[r²SCAN+U] monoclinic Mg3MnO2(BO3)2 (space group C2/m), (100) slab, terminated by O over Mg, O and B: computed E_g,surf = 1.75 eV
[r²SCAN] CuNb3O8 (space group P21/c), (001) surface, ending in O over O: computed E_g,surf = 0.85 eV
[r²SCAN+rVV10] Bi2ZnF12 (space group P-1), (011) surface, ending in F over F and F: computed E_g,surf = 2.36 eV
[r²SCAN] orthorhombic MgB4O7 (space group Cmcm), (110) slab, terminated by BO over 3 O: computed E_g,surf = 5.98 eV
[r²SCAN] rhombohedral Sr3LaRhO6 (space group R-3c), (11-20) slab, terminated by 2 Sr over 2 O: computed E_g,surf = 2.06 eV
[r²SCAN] orthorhombic La4As2O3S6 (space group Iba2), (100) slab, terminated by AsS over S, S and La: computed E_g,surf = 1.82 eV
[r²SCAN] YZnPO (space group R-3m), (10-11) surface, ending in Zn over P and O: computed E_g,surf = 0.46 eV
[r²SCAN+rVV10] rhombohedral Bi2SnTe4 (space group R-3m), (10-110) slab, terminated by Te over Bi: computed E_g,surf = 0.70 eV